Simulation summary

Formula	Space group	Case	Method	Remark	Result
Al2TiSi	I4/mmm, #139	-	r2SCAN meta-GGA	-	E_form -0.42 eV atom⁻¹
Cs3CdBr5	I4/mcm	holes	HSE06 + SOC	The holes are so heavy that they may hop rather than move in bands, which the calculation assumes	thermoelectric power (TEP) at 900 K with doping of 1e+18 per cubic centimetre 779 μV K⁻¹; thermoelectric power (TEP) at 900 K with doping of 1e+19 per cubic centimetre 580 μV K⁻¹; thermoelectric power (TEP) at 900 K with doping of 1e+20 per cubic centimetre 381 μV K⁻¹; thermoelectric power (TEP) at 900 K with doping of 1e+21 per cubic centimetre 176 μV K⁻¹